Computed values

amorphous Hf2Si2O5N2, Pt on Si's site, mean over sites by HSE06 hybrid DFT (remark: this method missed its lab check in oxides; a learned potential made the glass) => vertical level above valence band (charge +1 to 0) 2.88 eV, vertical level below conduction band (charge +1 to 0) 1.54 eV, vertical level above valence band (charge 0 to -1) 2.39 eV, vertical level below conduction band (charge 0 to -1) 1.96 eV, vertical level above valence band (charge -1 to 0) 0.43 eV, vertical level below conduction band (charge -1 to 0) 3.98 eV
amorphous LaAlO3, interstitial Ti, mean over sites by HSE06 hybrid DFT (remark: this method missed its lab check; a learned potential made the glass) => vertical level above valence band (charge +1 to +2) 2.81 eV, vertical level below conduction band (charge +1 to +2) 2.47 eV, vertical level above valence band (charge 0 to +1) 3.65 eV, vertical level below conduction band (charge 0 to +1) 1.64 eV
O₀.₇₁₄₃Ta₀.₂₈₅₇ glass, Yb replacing Ta, site-averaged by HSE06 hybrid DFT (remark: this method missed its lab check; a learned potential made the glass) => vertical level above valence band (charge -1 to -2) 3.20 eV, vertical level below conduction band (charge -1 to -2) 1.69 eV, vertical level above valence band (charge -3 to -2) 4.14 eV, vertical level below conduction band (charge -3 to -2) 0.74 eV
amorphous MgAl2O4, electrons trapped by the film itself, mean over sites by HSE06 hybrid DFT (remark: this method missed its lab check; a learned potential made the glass; only 2 of 6 sites gave a value) => vertical level above valence band (charge -1 to -2) 6.37 eV, vertical level below conduction band (charge -1 to -2) -1.13 eV
O₀.₆Al₀.₄ glass, Bi replacing Al, site-averaged by HSE06 hybrid DFT (remark: this method missed its lab check; a learned potential made the glass; only 3 of 6 sites gave a value) => vertical level above valence band (charge 0 to +1) -0.19 eV, vertical level below conduction band (charge 0 to +1) 5.68 eV
Si₀.₄N₀.₄O₀.₂ glass, W replacing Si, site-averaged by HSE06 hybrid DFT (remark: this method missed its lab check in oxides; a learned potential made the glass; often inside a band) => vertical level above valence band (charge +1 to +2) -0.43 eV, vertical level below conduction band (charge +1 to +2) 5.12 eV
O₀.₆₆₆₇Zr₀.₃₃₃₃ glass, Ti interstitial, site-averaged by HSE06 hybrid DFT (remark: this method missed its lab check; a learned potential made the glass) => vertical level above valence band (charge +1 to +2) 3.46 eV, vertical level below conduction band (charge +1 to +2) 1.77 eV
amorphous GeO2, electrons trapped by the film itself, mean over sites by HSE06 hybrid DFT (remark: this method missed its lab check; a learned potential made the glass; often inside a band) => vertical level above valence band (charge -1 to -2) 6.15 eV, vertical level below conduction band (charge -1 to -2) -0.96 eV
O₀.₆Ga₀.₄ glass, Mo replacing Ga, site-averaged by HSE06 hybrid DFT (remark: this method missed its lab check; a learned potential made the glass; often inside a band) => vertical level above valence band (charge +2 to +1) 3.77 eV, vertical level below conduction band (charge +2 to +1) -0.02 eV
Al₀.₅N₀.₅ glass, B replacing Al, site-averaged by HSE06 hybrid DFT (remark: this method missed its lab check in oxides; a learned potential made the glass; only 1 of 6 sites gave a value) => vertical level above valence band (charge +1 to 0) 1.93 eV, vertical level below conduction band (charge +1 to 0) 1.46 eV
O₀.₆₆₆₇Te₀.₃₃₃₃ glass, N interstitial, site-averaged by HSE06 hybrid DFT (remark: this method missed its lab check; a learned potential made the glass) => vertical level above valence band (charge +1 to 0) 3.13 eV, vertical level below conduction band (charge +1 to 0) 0.79 eV, vertical level above valence band (charge 0 to +1) 0.31 eV, vertical level below conduction band (charge 0 to +1) 3.62 eV, vertical level above valence band (charge 0 to -1) 3.71 eV
O₀.₆₂₅Al₀.₂₅Hf₀.₁₂₅ glass, missing O atom, site-averaged by HSE06 hybrid DFT (remark: this method missed its lab check; a learned potential made the glass) => vertical level above valence band (charge +2 to +1) 5.40 eV, vertical level below conduction band (charge +2 to +1) 0.28 eV, vertical level above valence band (charge +1 to +2) 2.32 eV, vertical level below conduction band (charge +1 to +2) 3.38 eV, vertical level above valence band (charge +1 to 0) 5.34 eV, vertical level below conduction band (charge +1 to 0) 0.37 eV
amorphous HfO2, Ru on Hf's site, mean over sites by HSE06 hybrid DFT (remark: this method missed its lab check; a learned potential made the glass; only 3 of 6 sites gave a value) => vertical level above valence band (charge +1 to +2) -0.13 eV, vertical level below conduction band (charge +1 to +2) 5.74 eV
amorphous Al2SiO5, electrons trapped by the film itself, mean over sites by HSE06 hybrid DFT (remark: this method missed its lab check; a learned potential made the glass; HSE06 spreads holes too much in silica; only 2 of 6 sites gave a value) => vertical level above valence band (charge -1 to -2) 6.82 eV, vertical level below conduction band (charge -1 to -2) -1.19 eV
O₀.₆₃₆₄Zr₀.₁₈₁₈Al₀.₁₈₁₈ glass, holes trapped by the film itself, site-averaged by HSE06 hybrid DFT (remark: this method missed its lab check; a learned potential made the glass) => vertical level above valence band (charge +1 to 0) 2.68 eV, vertical level below conduction band (charge +1 to 0) 2.59 eV
amorphous Si4O5N2, Ga on Si's site, mean over sites by HSE06 hybrid DFT (remark: this method missed its lab check in oxides; a learned potential made the glass; HSE06 spreads holes too much in silica; only 1 of 6 sites gave a value) => vertical level above valence band (charge 0 to -1) 2.16 eV, vertical level below conduction band (charge 0 to -1) 3.79 eV
O₀.₅₇₁₄In₀.₁₄₂₉Ga₀.₁₄₂₉Zn₀.₁₄₂₉ glass, missing Ga atom, site-averaged by HSE06 hybrid DFT (remark: this method missed its lab check; a learned potential made the glass; only 2 of 6 sites gave a value) => vertical level above valence band (charge -3 to -2) 0.71 eV, vertical level below conduction band (charge -3 to -2) 2.03 eV
O₀.₆₃₆₄La₀.₁₈₁₈Si₀.₁₈₁₈ glass, Pt interstitial, site-averaged by HSE06 hybrid DFT (remark: this method missed its lab check; a learned potential made the glass; only 2 of 6 sites gave a value) => vertical level above valence band (charge +3 to +4) -0.93 eV, vertical level below conduction band (charge +3 to +4) 6.67 eV
O₀.₆₆₆₇Ti₀.₃₃₃₃ glass, Ru replacing Ti, site-averaged by HSE06 hybrid DFT (remark: this method missed its lab check; a learned potential made the glass) => vertical level above valence band (charge -1 to -2) 4.10 eV, vertical level below conduction band (charge -1 to -2) 0.15 eV, vertical level above valence band (charge -2 to -1) 2.62 eV, vertical level below conduction band (charge -2 to -1) 1.62 eV
O₀.₆La₀.₄ glass, Pt interstitial, site-averaged by HSE06 hybrid DFT (remark: this method missed its lab check; a learned potential made the glass) => vertical level above valence band (charge +4 to +3) 2.46 eV, vertical level below conduction band (charge +4 to +3) 2.30 eV, vertical level above valence band (charge +3 to +2) 2.12 eV, vertical level below conduction band (charge +3 to +2) 2.64 eV, vertical level above valence band (charge +1 to +2) 0.04 eV, vertical level below conduction band (charge +1 to +2) 4.73 eV